Simulation summary

Calculations on 6H-perovskite Ba$_3$InIr$_2$O$_9$ with r²SCAN yield a unit cell volume (Z = 2) of 422.4 Å³ and a volume per atom of 14.08 Å³.
With MACE-MPA-0 (machine-learned potential), we obtain for indium gallium sulfide (In$_3$GaS$_6$) [R3] a cell volume (hexagonal axes) of 649.4 Å³ and a number of formula units Z of 3.
Calculations on GeSi$_{13}$ [Cm] with GFN1-xTB (tight binding) yield a volume of the conventional unit cell (Z = 2) of 619.9 Å³.
With LAK, we obtain for lead zirconium tin oxide (Pb$_3$ZrSn$_2$O$_9$) [Pmm2] a unit cell volume (15 atoms) of 216.6 Å³.
With r²SCAN, we obtain for LuPaPt2 [P21/m] a unit cell volume (Z = 2) of 172.0 Å³ and a volume per atom of 21.50 Å³.
With mBEEF, we obtain for vanadium gallium germanide (V$_4$GaGe) [P4/mmm] a unit cell volume of 80.97 Å³ and a number of formula units Z of 1.
Calculations on nickel germanide (Ni$_5$Ge$_3$) [C2/c] with revTPSS yield a cell volume V (Z = 4) of 380.8 Å³ and a volume per atom of 11.90 Å³.
Calculations on barium copper ruthenium oxide (Ba$_3$CuRu$_2$O$_9$) [P2$_1$/m] with r²SCAN yield a volume of the conventional unit cell (Z = 2) of 411.3 Å³ and a volume per atom of 13.71 Å³.
With r²SCAN+rVV10, we obtain for zirconium titanium iron selenide (Zr$_3$Ti$_3$FeSe$_2$) [P31m] a cell volume V (18 atoms) of 311.6 Å³.
Calculations on ThNiIn intermetallic [P$\bar{6}$2m] with r²SCAN yield a unit cell volume (9 atoms) of 192.8 Å³.
Calculations on FeB-type TiSi with MACE-MPA-0 (machine-learned potential) yield a unit cell volume (8 atoms) of 117.8 Å³.
Calculations on potassium cobalt fluoride (KCo$_2$F$_6$) [Cm] with r²SCAN+U yield a unit cell volume (Z = 2) of 250.2 Å³ and a volume per atom of 13.90 Å³.
Calculations on Hf5Fe4Au [P4/mmm] with GGA-PBEsol yield a unit cell volume (10 atoms) of 156.8 Å³.
With r²SCAN, we obtain for ytterbium aluminum germanide (Yb$_7$Al$_5$Ge$_8$) [C2/m] a unit cell volume (Z = 2) of 843.6 Å³ and a volume per atom of 21.09 Å³.
With r²SCAN, we obtain for Ca$_3$RuCu$_2$ intermetallic [P$\bar{1}$] a unit-cell volume (12 atoms) of 283.4 Å³.
With HSE, we obtain for LaIr$_2$B$_2$C [I4/mmm] a unit cell volume (Z = 2) of 155.7 Å³.
With HSE03, we obtain for YCo$_2$NiGa$_4$ intermetallic [R$\bar{3}$m] a cell volume V (hexagonal axes, Z = 3) of 357.8 Å³.
With GGA-PBEsol, we obtain for Ag2S3Mo3O16 [C2] a unit cell volume (48 atoms) of 670.0 Å³.
With r²SCAN, we obtain for calcium lead oxide (Ca$_2$Pb$_3$O$_8$) [R$\bar{3}$m] a unit cell volume (hexagonal axes, Z = 3) of 598.3 Å³.
Calculations on Ni$_6$PGa$_2$ [P$\bar{6}$2m] with GGA-PBE yield a volume of the conventional unit cell (Z = 1) of 106.4 Å³ and a volume per atom of 11.82 Å³.
With GGA-PBEsol, we obtain for yttrium scandium aluminum oxide (YScAl$_2$O$_6$) [R3] a conventional cell volume (hexagonal axes) of 316.6 Å³ and a number of formula units Z of 3.
Calculations on thallium iodide (TlI) [Cmcm] with r²SCAN yield a volume of the conventional unit cell of 321.8 Å³, a number of atoms in the cell of 8 and a volume per atom of 40.22 Å³.
With GGA-PBEsol, we obtain for Zn4SSe3 [P4/mmm] a cell volume V (8 atoms) of 141.5 Å³.
With r²SCAN, we obtain for La$_3$Zn$_8$Ga$_3$ intermetallic [C2/m] a unit cell volume (Z = 2) of 548.0 Å³.